DFT results

Formula, Space group, Functional, Result
Ba₄PbO₅, "I4, No. 79", SCAN+rVV10, unit-cell volume (Z = 2) 406.3 Å³; volume per atom 20.31 Å³
NaAgCo2O4, C2/m, PET-MAD-S 1.6 (machine-learned potential), unit-cell volume (Z = 2) 158.4 Å³; volume per atom 9.898 Å³
Cu₄HfS₄, "I4̄2m, No. 121", DFT-r2SCAN, unit-cell volume (18 atoms) 327.6 Å³
CrNiCo₄Al₂, "R3̄m, No. 166", SevenNet-0 (machine-learned potential), "unit-cell volume (hexagonal axes, 24 atoms) 273.0 Å³"
Mg3Cd3Se2Te4, P3m1, DFT-HSE06, unit-cell volume 384.6 Å³; number of formula units Z 1
Ta₃W₂Mo, "P3m1, No. 156", DFT-r2SCAN, unit-cell volume (6 atoms) 100.5 Å³; volume per atom 16.75 Å³
ZnIn₂S₄ (zinc indium sulfide), "I4̄, No. 82", DFT-r2SCAN, unit-cell volume (Z = 2) 338.9 Å³; volume per atom 24.21 Å³
FeW₇Ni₂, "Amm2, No. 38", EAM (force field), unit-cell volume 297.0 Å³; number of formula units Z 2